Calculated properties

With r2SCAN+SOC, we obtain for Ge$_6$S$_5$Se in P$\bar{3}$m1 a volume of the conventional unit cell of 240.5 Å³ and a number of formula units Z of 1. Calculations on Er$_2$ZnS$_4$ in Pnma with r2SCAN+rVV10 yield a unit-cell volume (Z = 4) of 645.4 Å³. Calculations on Cd$_6$S$_3$Se$_2$Te in R3m with r2SCAN yield a unit cell volume (hexagonal axes, Z = 3) of 1014 Å³. With PET-OMat-S (machine-learned potential), we obtain for Hf$_3$Si$_3$N$_8$ in P$\bar{6}$ a unit-cell volume (Z = 1) of 191.4 Å³ and a volume per atom of 13.67 Å³. With PBEsol, we obtain for Al4N2PAs in R3m a unit-cell volume (hexagonal axes, Z = 3) of 369.1 Å³ and a volume per atom of 15.38 Å³. Calculations on TiNbC$_2$ in P6$_3$/mmc with r2SCAN yield a unit cell volume of 85.44 Å³, a number of atoms in the cell of 8 and a volume per atom of 10.68 Å³. With PBEsol, we obtain for Hf$_3$Rh in I$\bar{4}$2m a volume of the conventional unit cell of 622.1 Å³ and a number of formula units Z of 8. Calculations on WGePbO$_6$ in P2 with PBEsol yield a unit-cell volume (Z = 1) of 186.3 Å³. Calculations on YScAlN$_3$ in Imm2 with PET-OMat-S (machine-learned potential) yield a unit cell volume (12 atoms) of 141.0 Å³. Calculations on SrLa2YRu in P4/mmm with TM yield a unit cell volume (5 atoms) of 175.9 Å³ and a volume per atom of 35.19 Å³. With SevenNet-0 (machine-learned potential), we obtain for VMo$_2$N$_3$ in P$\bar{3}$m1 a volume of the unit cell (12 atoms) of 116.5 Å³. Calculations on BaRh2Ge2As4 in P-1 with r2SCAN yield a unit-cell volume (72 atoms) of 1606 Å³. With AM05, we obtain for ScAu$_4$Zn$_3$ in P4/mmm a conventional cell volume (Z = 1) of 128.7 Å³. With r2SCAN+D3(BJ), we obtain for Se3Cl2 in P21/c a cell volume of 524.0 Å³ and a number of formula units Z of 4. Calculations on In$_6$GaAlSb$_8$ in R3m with PET-OMAD-S (machine-learned potential) yield a unit cell volume (hexagonal axes) of 1590 Å³, a number of formula units Z of 3 and a volume per atom of 33.12 Å³. With PBEsol, we obtain for δ-NaAsSe$_2$ a unit cell volume (Z = 16) of 1637 Å³.